Simulation summary

| crystal | space group | functional | unit cell volume [Å³] | number of atoms in the cell |
|---|---|---|---|---|
| Mn2CoGe2 | P-6m2, hexagonal | DFT-r2SCAN | 73.10 | 5 |